With r²SCAN+rVV10, we obtain for cesium platinum sulfide (Cs₂Pt₃S₄) (Fmmm) (temperature: 600 K) a phonon thermal conductivity in the a direction inside one 100 nm grain of 2.1 W/(m·K), an intragranular κ_lat along the b axis (grain size 100 nm) of 1.9 W/(m·K) and a κ_L along c in a single 100 nm grain of 0.26 W/(m·K).

With DFT-r2SCAN, we obtain for CuHgPuO5 (C2/c) a magnitude of the Cu spin magnetic moment with spin-orbit coupling of 0.62 Bohr magnetons, a magnitude of the Pu spin magnetic moment with spin-orbit coupling of 1.67 Bohr magnetons and a net spin moment with SOC of 0.91 μB per formula unit.

Calculations on Co₅Ag₃ intermetallic (Pmm2) with PET-OMat-S (machine-learned potential) (remark: without LO-TO splitting) yield an ω_max(Γ) of 248 cm^-1.

Calculations on kolbeckite (ScPO₄·2H₂O) with r²SCAN shifted to the HSE06 gap yield a zero-frequency electronic refractive index of 1.58, an ε_∞ of 2.50, a real refractive index (589 nm) of 1.59, a Δn(λ → ∞) of 0.031, a birefringence (λ = 589 nm) of 0.032 and an Abbe value of 61. As measured, ScPO4·2H2O (P21/c) has a refractive index of 1.59 (kolbeckite, at 589 nm).

With DFT-r2SCAN, we obtain for BaPtZn intermetallic (P6₃/mmc) (+2% strain along [11-20], no Poisson relaxation) a computed band gap of 0.00 eV.

Calculations on PtCuZn₂ intermetallic (I4/mmm) with DFT-r2SCAN yield an incompressibility of 165 GPa.

With r²SCAN+rVV10, we obtain for LiLa₃GeS₇ (P6₃) a shear elastic modulus of 35 GPa and a Young's modulus E of 90 GPa.

Calculations on B2 TiRe with DFT-PBEsol yield a computed band gap of 0.00 eV.